ZnCr2O4 (Fd-3m) by r2SCAN+D3 -> cell volume 570.6 Å³, number of atoms in the cell 56
rhombohedral Zn₂Cd₂SSe₃ (R3m) by r2SCAN -> cell volume (hexagonal axes, 24 atoms) 596.1 Å³